DFT results

Within r²SCAN, ordered Hf0.5Zr0.5O2 (I4_1/a) is found to have a c_v at 298 K of 0.339 J/(g K).

Within r2SCAN+U, strontium iron fluoride (SrFeF5) (C2/c) is found to have a c_v at 298 K of 0.631 J/(g K).

Within r2SCAN+U, hübnerite (manganese tungstate) is found to have a c_v at 298 K of 0.370 J/(g K).

ordered Ga0.25Al0.75N (Pmn2_1) was studied in r²SCAN, where its c_v at 298 K equals 0.600 J/(g K).

K4HgSb2 (R-3m) was studied in r2SCAN+rVV10, where its c_v at 298 K equals 0.286 J/(g K).

Cd2Sn2SbP3 (C2) was studied in r2SCAN+rVV10, where its c_v at 298 K equals 0.272 J/(g K).

Within r²SCAN, LaAsO3 (P2_1/m) is found to have a c_v at 298 K of 0.381 J/(g K).

SrZnAsO (P-3m1) was studied in r²SCAN, where its c_v at 298 K equals 0.372 J/(g K).

Within r²SCAN, wurtz-stannite Ag2CdSiS4 is found to have a c_v at 298 K of 0.368 J/(g K).

spodumene (LiAlSi2O6) was studied in r²SCAN, where its c_v at 298 K equals 0.847 J/(g K).

nickel tetrachloroaluminate (C2/c) was studied in r2SCAN+U+rVV10, where its c_v at 298 K equals 0.616 J/(g K).

lanthanum gold oxide (LaAuO) (P4/nmm) was studied in r²SCAN, where its c_v at 298 K equals 0.193 J/(g K).